DFT results

## tetragonal Al<sub>2</sub>SnTe [I-42d, no. 122], 119Sn Mössbauer spectroscopy
r2SCAN+rVV10 results
δ<sub>IS</sub> (Sn, rel. to CaSnO<sub>3</sub> or SnO<sub>2</sub>): 1.74 mm/s
quadrupole splitting (QS) at the Sn site: 0.06 mm/s
Sn-site V<sub>zz</sub>: -0.78 ×10²¹ V/m²
EFG asymmetry parameter η at the Sn site: 0.00

## tetragonal Ni<sub>5</sub>Zn<sub>2</sub>Sn [I4/mmm, no. 139], 119Sn Mössbauer spectroscopy
r2SCAN meta-GGA results
δ<sub>IS</sub> (Sn, rel. to CaSnO<sub>3</sub> or SnO<sub>2</sub>): 1.30 mm/s
quadrupole splitting (QS) at the Sn site: 0.03 mm/s
Sn-site V<sub>zz</sub>: -0.34 ×10²¹ V/m²
EFG asymmetry parameter η at the Sn site: 0.00